Formula	Symmetry	Theory	Result
hexagonal La3RhIn3Sn2	P-62m, #189	PBEsol with spin–orbit coupling	λe-ph 0.20; partial λ of the lowest three phonon branches relative to λ_tot 11 %; superconducting critical temperature Tc 0.00 K; superconducting Tc from anisotropic theory 0.00 K; phonon-enhanced Sommerfeld coefficient 7.7 mJ/(K² mol of formula units); D(EF) including both spins 0.30 per eV per atom
monoclinic Zr2Nb4C3As3	C2/c, #15	r2SCAN	mean net atomic charge of Zr from Bader analysis 1.77 e; mean net atomic charge of Nb from Bader analysis 1.49 e; mean net atomic charge of C from Bader analysis -1.95 e; mean net atomic charge of As from Bader analysis -1.22 e